Calculated properties

When Te on Pb's site in PbSnTe2 (R3m) (in the growth that favours it most) is calculated with r2SCAN+rVV10 with HSE06 band edges (remark: further charges may be stable), the ΔH$_{f}$ (E$_{F}$ = E$_{VBM}$ + E$_{g}$/2) is 0.08 eV.